Ga8N5P3 (P3m1)
functional: PBEsol
unit cell volume (16 atoms): 229.0 Å³

bct Sn (I4/mmm)
functional: PBEsol
unit cell volume: 52.87 Å³
number of atoms in the cell: 2
volume per atom: 26.43 Å³